Simulation summary

compound & space group & theory & strongest infrared line [cm-1] & strongest infrared line's intensity [km/mol] & total infrared intensity [km/mol] & highest polar longitudinal frequency [cm-1] \\
\hline
rubidium tetrafluoroborate & Pnma & DFT (r2SCAN) & 1017 & 619 & 1979 & 1170 \\
BaCaAlF7 & P2/c & DFT (r2SCAN) & 573 & 319 & 2824 & 688 \\
Ba$_{3}$SrMo$_{4}$O$_{16}$ & P1 & DFT (r2SCAN) & 814 & 3170 & 15590 & 915 \\
calcium sulfite hemihydrate (Ca$_{2}$(SO$_{3}$)$_{2}$·H$_{2}$O) & - & DFT (r2SCAN) & 3417 & 1431 & 8966 & 3441 \\
Hg$_{3}$Te$_{2}$Br$_{2}$ & I2$_{1}$3 & r2SCAN+rVV10 and r2SCAN & 83 & 150 & 560 & 183 \\
Mg$_{2}$Mn$_{3}$O$_{8}$ & R$\bar{3}$m & r2SCAN+U and HSE06 & 470 & 6892 & 11811 & 739 \\
BaAlRuO$_{6}$ & P312 & r2SCAN and HSE06 & 513 & 2519 & 7078 & 748 \\
AgMg$_{2}$InSe$_{4}$ & Cm & r2SCAN+rVV10 and r2SCAN & 273 & 384 & 1731 & 330 \\
Cs$_{2}$Hg$_{3}$S$_{4}$ & Ibam & r2SCAN+rVV10 and r2SCAN & 104 & 389 & 1858 & 360 \\
Cu2CdSiTe2Se2 & Fmm2 & r2SCAN+rVV10 and r2SCAN & 355 & 340 & 1270 & 392 \\
AgTaP2O6(P2O7) & P212121 & DFT (r2SCAN) & 935 & 2997 & 20797 & 1336 \\
Rb$_{2}$PdSe$_{2}$ & Immm & r2SCAN+rVV10 and r2SCAN & 227 & 195 & 375 & 244 \\
Y$_{3}$InO$_{6}$ & Cmc2$_{1}$ & DFT (r2SCAN) & 298 & 1574 & 7833 & 659 \\
Y$_{2}$CrO$_{6}$ & I$\bar{4}$2m & DFT (r2SCAN) & 892 & 2701 & 8086 & 1049 \\
Li$_{4}$IrO$_{5}$ & P$\bar{1}$ & PBEsol+U & 346 & 768 & 7581 & 718 \\
GdVO$_{3}$ & P$\bar{1}$ & r2SCAN+U and HSE06 & 364 & 1111 & 4835 & 691 \\